First-principles data

1. LaAgGa2Al4 (P4/mmm): r²SCAN superconducting gap 0.024 meV, London penetration depth 61 nm, coherence length 4100 nm, Sommerfeld coefficient with phonon enhancement 7.0 mJ/(K² mol of formula units), states of both spins at Fermi level 0.27 per eV per atom, plasma energy 3.8 eV
2. Ba₃Sr₂Ca₂In₄ (P3̄m1, No. 164): r²SCAN volume 40.3 Å³/atom
3. Fr₂LiCrCl₆ (P3̄m1, No. 164): r2SCAN+U+rVV10 electron mass (in the ab plane) 5.0 m_e
4. GaAlSe₃ (Cmc2₁, No. 36), nanosheet, 2 layers: rVV10 surface electron affinity 4.50 eV
5. Fr₂ZnF₅ (P4/mmm, No. 123), +2% uniaxial strain along [110]: PET-MAD-S 1.6 (machine-learned potential) volume 20.7 Å³/atom
6. La₅Mg₄In₄ (I4/m, No. 87): r²SCAN mean Bader charge (La) 1.08 e, mean Bader charge (Mg) 1.11 e, mean Bader charge (In) -2.47 e
7. La₃Au₃Ga (C2/m, No. 12): r²SCAN plasma frequency 2.56 eV, rms Fermi velocity 2.73 ×10⁵ m/s, resistivity times mean free path 22.6 ×10⁻¹⁶ Ω m², lowest plasma frequency 1.87 eV, highest plasma frequency 3.34 eV, resistivity times mean free path along best axis 14.0 ×10⁻¹⁶ Ω m²
8. Hf₄MnIn₃ (P4/mmm, No. 123): r²SCAN (remark: metallic, and in good metals electrons carry most of the heat) bulk over shear modulus 1.77, longitudinal sound speed 4.03 km/s, transverse sound speed 2.28 km/s, mean sound speed 2.54 km/s, Debye temperature 276 K, minimum lattice thermal conductivity 0.64 W/(m K)